Computed values

melt-quenched amorphous Al₂O₃, carbon interstitial defect (Cᵢ)
functional: HSE06
remark: this method missed its lab check; a learned potential made the glass
σ of the vertical level E − EV over sites, q = -3 → -2: 0.51 eV

melt-quenched amorphous TiO₂, iridium substitutional on titanium (Ir(Ti))
functional: HSE06
remark: this method missed its lab check; a learned potential made the glass
σ of the vertical level E − EV over sites, q = +1 → 0: 0.28 eV
σ of the vertical level E − EV over sites, q = 0 → +1: 0.10 eV
σ of the vertical level E − EV over sites, q = 0 → -1: 0.27 eV
σ of the vertical level E − EV over sites, q = -1 → 0: 0.17 eV
σ of the vertical level E − EV over sites, q = -2 → -1: 0.37 eV
σ of the vertical level E − EV over sites, q = -3 → -2: 0.24 eV

amorphous SiO2, interstitial Pt
functional: HSE06
remark: this method missed its lab check; a learned potential made the glass; HSE06 spreads holes too much in silica
σ of the vertical level E − EV over sites, q = +2 → +1: 0.33 eV
σ of the vertical level E − EV over sites, q = +1 → 0: 0.15 eV
σ of the vertical level E − EV over sites, q = 0 → +1: 0.13 eV
σ of the vertical level E − EV over sites, q = -1 → 0: 0.20 eV

melt-quenched amorphous La₂O₃, phosphorus substitutional on oxygen (P(O))
functional: HSE06
remark: this method missed its lab check; a learned potential made the glass
σ of the vertical level E − EV over sites, q = 0 → +1: 0.21 eV
σ of the vertical level E − EV over sites, q = 0 → -1: 0.20 eV
σ of the vertical level E − EV over sites, q = -1 → 0: 0.13 eV

melt-quenched amorphous La₂Si₂O₇, lanthanum vacancy (V(La))
functional: HSE06
remark: this method missed its lab check; a learned potential made the glass
σ of the vertical level E − EV over sites, q = -2 → -3: 0.51 eV

melt-quenched amorphous InGaZnO₄, oxygen vacancy (V(O))
functional: HSE06
remark: this method missed its lab check; a learned potential made the glass; only 2 of 12 sites gave a value
σ of the vertical level E − EV over sites, q = +1 → 0: 0.07 eV
σ of the vertical level E − EV over sites, q = -2 → -1: 0.48 eV

melt-quenched amorphous Nb₂O₅, electrons trapped by the film itself
functional: HSE06
remark: this method missed its lab check; a learned potential made the glass
σ of the vertical level E − EV over sites, q = -1 → 0: 0.23 eV
σ of the vertical level E − EV over sites, q = -2 → -1: 0.38 eV

amorphous ZrSiO4, O vacancy
functional: HSE06
remark: this method missed its lab check; a learned potential made the glass; only 3 of 6 sites gave a value
σ of the vertical level E − EV over sites, q = +2 → +1: 0.17 eV
σ of the vertical level E − EV over sites, q = +1 → 0: 0.22 eV
σ of the vertical level E − EV over sites, q = -2 → -1: 0.35 eV

amorphous Al2SiO5, Co on Al's site
functional: HSE06
remark: this method missed its lab check; a learned potential made the glass; HSE06 spreads holes too much in silica
σ of the vertical level E − EV over sites, q = +1 → 0: 0.19 eV
σ of the vertical level E − EV over sites, q = 0 → -1: 0.46 eV
σ of the vertical level E − EV over sites, q = -1 → 0: 0.43 eV
σ of the vertical level E − EV over sites, q = -2 → -1: 0.81 eV

melt-quenched amorphous ZrO₂, strontium substitutional on zirconium (Sr(Zr))
functional: HSE06
remark: this method missed its lab check; a learned potential made the glass; only 3 of 6 sites gave a value
σ of the vertical level E − EV over sites, q = -1 → -2: 0.22 eV

melt-quenched amorphous Zr₂Al₂O₇, tantalum substitutional on zirconium (Ta(Zr))
functional: HSE06
remark: this method missed its lab check; a learned potential made the glass; only 3 of 6 sites gave a value
σ of the vertical level E − EV over sites, q = +1 → 0: 0.39 eV

amorphous Y2O3, Zr on Y's site
functional: HSE06
remark: this method missed its lab check; a learned potential made the glass
σ of the vertical level E − EV over sites, q = 0 → +1: 0.31 eV